DFT results

ScGeSi in No. 63 / r²SCAN, harmonic / top of the phonon spectrum by r2SCAN 435 cm⁻¹ / lowest phonon among the waves that double the cell (negative if imaginary) by r2SCAN 65 cm⁻¹ / ratio of the lowest phonon gap's upper edge to its lower (1 if there is no gap) by r2SCAN 1 / root-mean-square displacement of Ge along one axis at 0 K by r2SCAN 0.0431 Å / mean frequency of Ge's vibrations by r2SCAN 136 cm⁻¹ / mean force constant of Ge by r2SCAN 84 N/m
TaCo2B2 in I4/mmm / r²SCAN, harmonic / top of the phonon spectrum by r2SCAN 665 cm⁻¹ / lowest phonon among the waves that double the cell (negative if imaginary) by r2SCAN 103 cm⁻¹ / ratio of the lowest phonon gap's upper edge to its lower (1 if there is no gap) by r2SCAN 1.11 / harmonic heat capacity per volume at 298 K by r2SCAN 3.331 MJ/(m³·K)